DFT results

## F6Mg2Zn (P-3m1, trigonal)
DFT-r2SCAN results
square root of the c-axis mean-square displacement (MSD) of Mg at 298 K: 0.103 angstrom
u_rms,⊥c(Mg, 298 K): 0.077 angstrom
square root of the c-axis mean-square displacement (MSD) of Zn at 298 K: 0.112 angstrom
u_rms,⊥c(Zn, 298 K): 0.078 angstrom
square root of the c-axis mean-square displacement (MSD) of F at 298 K: 0.101 angstrom
u_rms,⊥c(F, 298 K): 0.091 angstrom

## MgNiO2 (P4/mmm)
GW (G0W0 from r²SCAN) results
calculated energy band gap: 4.11 eV

## C10H14Cl2MnN2O2 (P-1, triclinic)
r²SCAN+rVV10 results
incompressibility: 19 GPa

## IrPd3V2 (Pmm2, orthorhombic)
DFT-r2SCAN results
magnetic moment: 0.00 μ_B/atom

## CoFeTa4O12 (Cmmm), at 600 K
r²SCAN+U results
frequency at which the normalised accumulated lattice thermal conductivity reaches 50%: 74 cm^-1
frequency at which the normalised accumulated lattice thermal conductivity reaches 90%: 287 cm^-1

## BaCeO8P2 (C2, monoclinic)
r²SCAN + spin-orbit coupling results
spin-orbit-induced spin splitting in the valence band: 1 meV
CB spin splitting: 75 meV

## MgPtO3 (R-3)
DD-RSH-CAM with spin-orbit coupling results
calculated DD-RSH-CAM minimum direct gap minus fundamental gap: 0.10 eV

## Fe2Si2Sr (Fddd, orthorhombic)
DFT-r2SCAN results
per-atom electron population of the occupied Fe(3d) states: 7.0
occupied Fe 3d band centre relative to EF: -2.19 eV
per-atom electron population of the occupied Si(3p) states: 3.3
occupied Si 3p band centre relative to EF: -2.89 eV